Simulation summary

Q: What does MACE-MPA-0 (machine-learned potential) give for MgZrIrCo [P-43m]?
A: The formation enthalpy is -0.45 eV per atom.

Task: estimate the HSE06+D3(BJ) result for aluminium monotelluride (AlTe) [R3m] (at 2 GPa).
Answer: calculated band-gap energy 1.15 eV

Task: estimate the HSE result for C18H28N4O2S2Si [P-1].
Answer: calculated band-gap energy 3.94 eV

Task: estimate the PET-OMAD-S (machine-learned potential) result for Sc2TeSe [P-6m2].
Answer: atomic volume 22.1 Å³ per atom

Task: estimate the r2SCAN with HSE06's shift result for amorphous indium tin silicon tungsten oxide (Sn/(In+Sn+Si+W) = 0.31, Si/(In+Sn+Si+W) = 0.06, W/(In+Sn+Si+W) = 0.05) (remark: a learned potential made the glass).
Answer: calculated Tauc optical gap 2.669 eV and index of refraction at 633 nm 2.074

Q: What does r²SCAN give for Mn3CoB4 [Pm]?
A: The bulk modulus B0 is 260 GPa.

Q: What does r²SCAN give for NbV5Mo2 [I4/mmm]?
A: The logarithmic derivative of the magnetic moment with respect to volume is 7.08 and the bulk modulus is 184 GPa.

Q: What does r2SCAN+rVV10 give for Rb2SrCdBr6 [P21/c]?
A: The energy above hull (E_hull) is 33 meV/atom, the E_coh is 3.22 eV per atom and the mass density is 4.10 g/cm^3.